First-principles data

r2SCAN+rVV10 predicts that LaAmI4 [C2/c, No. 15] has an effective mass m_n* for electrons 20° away from [101] of 0.89 m0, a [10−1]-direction electron mass of 2.1 m0 and an effective electron mass in the b direction of 4.7 m0.
r²SCAN gives YO2 [P-1] an effective mass m_n* for electrons 11° away from [1−10] of 4.0 m0, an effective mass m_n* for electrons 12° away from [11−1] of 4.7 m0 and an effective mass m_n* for electrons 12° away from [111] of 8.4 m0.
r²SCAN gives holmium lithium fluoride (LiHoF4) [I41/a, No. 88] an effective mass of electrons in the (001) plane of 0.58 m0 and an electron effective mass along the c axis of 0.64 m0.
r²SCAN predicts that RaAuO2 [C2/m, No. 12] has an electron effective mass at 7° from the normal to the bc plane of 0.56 m0, a conduction-band effective mass at 7° from the c axis of 2.8 m0 and an effective electron mass in the b direction of 4.5 m0.